Simulation summary

Compound, Space group, Functional, Electron mass (along c) [m_e], Electron mass (along a) [m_e], Electron mass (along b) [m_e]
orthorhombic NpCuCsS₃, Cmcm, r2SCAN+rVV10, 2.5, 2.5, 15